Computed values

M-fergusonite lutetium orthoniobate, antisite Nb on the Lu sublattice (Nb_Lu), under the most favorable growth conditions for the defect by r2SCAN with HSE06 band edges (remark: further charges may be stable) => formation energy with Fermi level at valence band top (charge +2) -6.09 eV
CuAuIn₂S₄ [Fmm2, #42], substitutional Sn impurity at the In site (Sn_In), under the most favorable growth conditions for the defect by r2SCAN with HSE06 band edges => formation energy with Fermi level at valence band top (charge +1) -0.47 eV, formation energy with Fermi level at valence band top (charge 0) 0.89 eV, formation energy with Fermi level at valence band top (charge -1) 2.44 eV
C₁₇H₁₅N₃O₄S [P-1, #2], substitutional Cl impurity at the O site (Cl_O), Wyckoff position 2i (0.48, 0.56, 0.74), chemical potentials set by the decomposition products by r2SCAN+rVV10 with HSE06 band edges => formation energy with Fermi level at valence band top (charge -1) 3.90 eV
zircon (ZrSiO₄), Si vacancy (V_Si), under the most favorable growth conditions for the defect by r2SCAN with HSE06 band edges => formation energy with Fermi level at valence band top (charge +2) 3.52 eV, formation energy with Fermi level at valence band top (charge +1) 4.66 eV, formation energy with Fermi level at valence band top (charge 0) 6.50 eV, formation energy with Fermi level at valence band top (charge -1) 8.95 eV, formation energy with Fermi level at valence band top (charge -4) 17.55 eV
spinel ZnGa2O4 [Fd-3m], Si on Ga's site, in the growth that favours it most by r2SCAN with HSE06 band edges (remark: further charges may be stable) => formation energy with Fermi level at valence band top (charge +1) -2.88 eV, formation energy with Fermi level at valence band top (charge 0) 1.49 eV
chalcopyrite copper gallium disulfide, Cu vacancy (V_Cu), under the most favorable growth conditions for the defect by r2SCAN with HSE06 band edges => formation energy with Fermi level at valence band top (charge 0) 0.53 eV, formation energy with Fermi level at valence band top (charge -1) 0.62 eV
CuPdSbS₃ [P2₁2₁2₁, #19], substitutional vanadium impurity at the Cu site, under the most favorable growth conditions for the defect by r2SCAN with HSE06 band edges (remark: further charges may be stable) => formation energy with Fermi level at valence band top (charge +2) 0.30 eV, formation energy with Fermi level at valence band top (charge +1) 1.06 eV, formation energy with Fermi level at valence band top (charge 0) 2.33 eV
WSeS (tungsten sulfide selenide) [P-3m1, #164], substitutional vanadium impurity at the W site, under the most favorable growth conditions for the defect by r2SCAN+rVV10 with HSE06 band edges => formation energy with Fermi level at valence band top (charge 0) 0.47 eV, formation energy with Fermi level at valence band top (charge -1) 0.56 eV
Ca2NF [Fd-3m], interstitial Ca, in the growth that favours it most by r2SCAN with HSE06 band edges (remark: further charges may be stable) => formation energy with Fermi level at valence band top (charge +2) 1.88 eV
GaAl₂Sb₃ [Cc, #9], substitutional Si impurity at the Ga site (Si_Ga), under the most favorable growth conditions for the defect by r2SCAN+rVV10 with HSE06 band edges => formation energy with Fermi level at valence band top (charge +1) 0.16 eV, formation energy with Fermi level at valence band top (charge 0) 1.64 eV, formation energy with Fermi level at valence band top (charge -1) 2.85 eV
beta-PtO2 [Pnnm], interstitial O, in equilibrium with the phases into which the crystal would decompose by r2SCAN with HSE06 band edges => formation energy with Fermi level at valence band top (charge +1) 3.98 eV, formation energy with Fermi level at valence band top (charge 0) 3.86 eV
Sr2BN2F [Pnma], N on F's site, in the growth that favours it most by r2SCAN with HSE06 band edges (remark: further charges may be stable) => formation energy with Fermi level at valence band top (charge +4) 2.02 eV, formation energy with Fermi level at valence band top (charge +2) 1.40 eV, formation energy with Fermi level at valence band top (charge +1) 1.39 eV, formation energy with Fermi level at valence band top (charge 0) 2.68 eV, formation energy with Fermi level at valence band top (charge -1) 4.59 eV
MgAl2S4 [Pnma], S on Al's site, site 4c at 0.41 0.25 0.91, in the growth that favours it most by r2SCAN with HSE06 band edges => formation energy with Fermi level at valence band top (charge +3) 0.02 eV, formation energy with Fermi level at valence band top (charge +2) 0.19 eV, formation energy with Fermi level at valence band top (charge +1) 0.47 eV, formation energy with Fermi level at valence band top (charge 0) 1.88 eV, formation energy with Fermi level at valence band top (charge -1) 3.95 eV
InSbS [C2/m, #12], interstitial H atom (Hᵢ), under the most favorable growth conditions for the defect by r2SCAN+rVV10 with HSE06 band edges => formation energy with Fermi level at valence band top (charge +1) 1.11 eV, formation energy with Fermi level at valence band top (charge 0) 2.14 eV, formation energy with Fermi level at valence band top (charge -1) 2.71 eV
AgScS₂ [P-3m1, #164], substitutional Mg impurity at the Sc site (Mg_Sc), under the most favorable growth conditions for the defect by r2SCAN with HSE06 band edges => formation energy with Fermi level at valence band top (charge +1) 1.87 eV, formation energy with Fermi level at valence band top (charge 0) 1.16 eV, formation energy with Fermi level at valence band top (charge -1) 1.18 eV
Hf₂ON₂ [P1, #1], substitutional Al impurity at the Hf site (Al_Hf), Wyckoff site 1a, (x, y, z) = (0.3, 0.04, 0.75), atomic chemical potentials minimizing the defect formation energy by r2SCAN with HSE06 band edges (remark: further charges may be stable) => formation energy with Fermi level at valence band top (charge 0) 3.40 eV, formation energy with Fermi level at valence band top (charge -1) 3.83 eV
Zn₃BeS₄ [I-42m, #121], substitutional F impurity at the S site (F_S), under the most favorable growth conditions for the defect by r2SCAN with HSE06 band edges => formation energy with Fermi level at valence band top (charge +1) -0.06 eV, formation energy with Fermi level at valence band top (charge 0) 2.74 eV, formation energy with Fermi level at valence band top (charge -1) 4.92 eV, formation energy with Fermi level at valence band top (charge -2) 9.14 eV, formation energy with Fermi level at valence band top (charge -3) 13.05 eV
CdMoTeO₆ (cadmium telluromolybdate) [P-42₁m, #113], substitutional Sb impurity at the Te site (Sb_Te), under the most favorable growth conditions for the defect by r2SCAN+rVV10 with HSE06 band edges => formation energy with Fermi level at valence band top (charge +1) -0.37 eV, formation energy with Fermi level at valence band top (charge -1) 3.40 eV
Ba₂AlNbO₆ (barium aluminum niobate) [Fm-3m, #225], substitutional Si impurity at the Al site (Si_Al), under the most favorable growth conditions for the defect by r2SCAN with HSE06 band edges (remark: further charges may be stable) => formation energy with Fermi level at valence band top (charge +1) -1.00 eV, formation energy with Fermi level at valence band top (charge 0) 2.87 eV
Sr2ZnO3 [Pnma], O vacancy, site 4c at 0.17 0.25 0.77, in the growth that favours it most by r2SCAN with HSE06 band edges (remark: further charges may be stable) => formation energy with Fermi level at valence band top (charge +2) -3.28 eV, formation energy with Fermi level at valence band top (charge +1) -0.73 eV, formation energy with Fermi level at valence band top (charge 0) 2.28 eV
Dy₂ZnS₄ [Pnma, #62], antisite Zn on the S sublattice (Zn_S), defect on 8d at 0.17, 0.52, 0.25, under the growth conditions where it forms most easily by r2SCAN with HSE06 band edges (remark: further charges may be stable) => formation energy with Fermi level at valence band top (charge +4) -4.03 eV, formation energy with Fermi level at valence band top (charge +3) -2.23 eV, formation energy with Fermi level at valence band top (charge +2) -1.55 eV, formation energy with Fermi level at valence band top (charge +1) 0.93 eV, formation energy with Fermi level at valence band top (charge 0) 3.31 eV, formation energy with Fermi level at valence band top (charge -1) 6.36 eV
ordered BeTe₀.₇₅Se₀.₂₅ [P-4m2, #115], substitutional vanadium impurity at the Be site, Wyckoff position 2g (0, 0.5, 0.61), chemical potential limit giving the lowest defect formation energy by r2SCAN with HSE06 band edges => formation energy with Fermi level at valence band top (charge +1) 0.51 eV, formation energy with Fermi level at valence band top (charge 0) 1.18 eV, formation energy with Fermi level at valence band top (charge -1) 3.59 eV, formation energy with Fermi level at valence band top (charge -2) 6.76 eV
Ta2O3(TeO3)2 [P21/c], N on O's site, site 4e at 0.28 0.07 0.91, in the growth that favours it most by r2SCAN with HSE06 band edges => formation energy with Fermi level at valence band top (charge +3) -1.64 eV, formation energy with Fermi level at valence band top (charge +2) 0.12 eV, formation energy with Fermi level at valence band top (charge 0) 4.17 eV, formation energy with Fermi level at valence band top (charge -1) 6.01 eV
Bi2Mo3O12 [P21/c], Mo vacancy, site 4e at 0.26 0.13 0.8, in the growth that favours it most by r2SCAN with HSE06 band edges => formation energy with Fermi level at valence band top (charge +1) 5.10 eV, formation energy with Fermi level at valence band top (charge -1) 7.40 eV, formation energy with Fermi level at valence band top (charge -2) 8.76 eV, formation energy with Fermi level at valence band top (charge -3) 11.37 eV